With MACE-MPA-0 (machine-learned potential), we obtain for cubic diindium monoxide (In$_{2}$O) (space group No. 224) a unit-cell volume (6 atoms) of 133.3 Å³ and a volume per atom of 22.22 Å³.
With r2SCAN, we obtain for monoclinic CsSc$_{3}$O$_{5}$ (space group No. 11) a cell volume (Z = 2) of 282.1 Å³.
Calculations on cubic HfZr$_{3}$S$_{8}$ (space group No. 215) with MACE-MPA-0 (machine-learned potential) yield a unit cell volume of 249.8 Å³, a number of formula units Z of 1 and a volume per atom of 20.82 Å³.
With PBEsol, we obtain for sulvanite-type copper niobium sulfide a volume of the unit cell (8 atoms) of 159.4 Å³ and a volume per atom of 19.92 Å³.
Calculations on orthorhombic Sc$_{3}$CoB$_{2}$C$_{2}$ (space group No. 44) with PET-OMat-S (machine-learned potential) yield a volume of the unit cell (Z = 2) of 191.2 Å³.
Calculations on rhombohedral CdHgSSe (space group No. 160) with PBE yield a conventional cell volume (hexagonal axes) of 339.5 Å³ and a number of formula units Z of 3.
Calculations on monoclinic magnesium dithiocyanate (Mg(SCN)$_{2}$) (space group No. 15) with HSE06 yield a volume of the unit cell (28 atoms) of 520.2 Å³.
With r2SCAN, we obtain for tetragonal CsRu$_{2}$P$_{2}$ (space group No. 139) a conventional cell volume (10 atoms) of 229.4 Å³ and a volume per atom of 22.94 Å³.
With MACE-MPA-0 (machine-learned potential), we obtain for Pb2CuO2Br (space group R-3m) a cell volume (hexagonal axes) of 421.0 Å³ and a number of formula units Z of 3.
Calculations on trigonal Sn$_{4}$SSe$_{6}$Te (space group No. 156) with HSE06+D3(BJ) yield a unit cell volume of 298.7 Å³ and a number of formula units Z of 1.
With PBE+D3(BJ), we obtain for monoclinic SnPtSe$_{4}$ (space group No. 10) a cell volume V (6 atoms) of 134.8 Å³ and a volume per atom of 22.47 Å³.
With WC, we obtain for TlSe-type thallium indium sulfide (space group No. 140) a unit cell volume of 392.7 Å³ and a number of atoms in the cell of 16.
With r2SCAN+rVV10, we obtain for rhombohedral LiCuSc$_{2}$Se$_{4}$ (space group No. 166) a unit-cell volume (hexagonal axes, Z = 3) of 471.1 Å³.
With PET-MAD-S 1.6 (machine-learned potential), we obtain for trigonal W$_{3}$NbAl$_{2}$N$_{2}$ (space group No. 156) a cell volume of 103.0 Å³ and a number of formula units Z of 1.
With PBEsol, we obtain for tetragonal disilver telluride (Ag$_{2}$Te) (space group No. 139) a conventional cell volume of 143.3 Å³ and a number of formula units Z of 2.
Calculations on Mg3ZnGe4O12 (space group C2) with rigid-ion Morse (force field) yield a unit-cell volume of 457.6 Å³ and a number of atoms in the cell of 40.